{"compound": "tetragonal Th-Tl compound Th2Tl", "space_group": "I4/mcm, No. 140", "method": "DFT (r2SCAN)", "volume of the unit cell (Z = 4) [Å³]": 374.9}
{"compound": "monoclinic KBrF2", "space_group": "C2/m, No. 12", "method": "DFT (LDA)", "volume of the unit cell (Z = 2) [Å³]": 175.3}
{"compound": "monoclinic Hg4SeS2Te", "space_group": "Pm, No. 6", "method": "r²SCAN+D3(BJ)-ATM", "volume of the unit cell [Å³]": 230.5, "number of formula units Z": 1}
{"compound": "rhombohedral In4SSe3Te2", "space_group": "R3m, No. 160", "method": "r²SCAN+D3(BJ)", "volume of the unit cell (hexagonal axes) [Å³]": 801.9, "number of formula units Z": 3, "volume per atom [Å³]": 26.73}
{"compound": "rhombohedral LiHTaNbO6", "space_group": "R3, No. 146", "method": "PW91", "volume of the unit cell (hexagonal axes, 30 atoms) [Å³]": 296.2}
{"compound": "orthorhombic lithium magnesium silicide Li4Mg4Si3", "space_group": "Immm, No. 71", "method": "DFT (r2SCAN)", "volume of the unit cell (22 atoms) [Å³]": 387.6}
{"compound": "tetragonal magnesium copper tin telluride MgCu2SnTe4", "space_group": "I-4, No. 82", "method": "SCAN", "volume of the unit cell [Å³]": 472.2, "number of atoms in the cell": 16, "volume per atom [Å³]": 29.51}
{"compound": "trigonal Ge3Sn", "space_group": "P3m1, No. 156", "method": "GFN1-xTB (tight binding)", "volume of the unit cell [Å³]": 210.0, "number of formula units Z": 2, "volume per atom [Å³]": 26.24}
{"compound": "SrGaB2O6", "space_group": "R-3", "method": "MACE-MPA-0 (machine-learned potential)", "volume of the unit cell (hexagonal axes) [Å³]": 356.8, "number of formula units Z": 3}
{"compound": "cubic rubidium palladium hydride Rb2PdH6", "space_group": "Fm-3m, No. 225", "method": "PET-MAD-S 1.6 (machine-learned potential)", "volume of the unit cell [Å³]": 610.9, "number of formula units Z": 4}
{"compound": "orthorhombic hafnium tin oxide HfSnO4", "space_group": "P2_12_12, No. 18", "method": "DFT (PBEsol)", "volume of the unit cell [Å³]": 143.6, "number of formula units Z": 2}
{"compound": "trigonal scandium titanium arsenide ScTi10As12", "space_group": "P31m, No. 157", "method": "DFT (r2SCAN)", "volume of the unit cell [Å³]": 418.8, "number of atoms in the cell": 23}